Calculated properties

tetragonal TlInSe2; r²SCAN; magnetic moment per formula unit: 0.00 μB
tetragonal ZrTiGe [P4/nmm]; r²SCAN; net magnetic moment: 0.91 μB/formula unit
trigonal BaSn2Sb2 [P-3m1]; r²SCAN+rVV10; total spin moment: 0.00 μB/formula unit
MnHfF6 [Cmcm]; r²SCAN+U (remark: the magnetic order is undecided); total magnetic moment: 0.00 μB per formula unit
CuFe2V3O12 [P-1]; r²SCAN+U; magnetic moment: 0.00 μB/formula unit
tetragonal UAsTe [P4/nmm]; HSE; net magnetisation: 2.20 μB per formula unit
monoclinic MnAl2O5 [Cc]; r²SCAN; magnetic moment: 3.00 μB/formula unit
monoclinic NiIrGe2 [C2/m]; r²SCAN; total magnetic moment: 0.00 μB per formula unit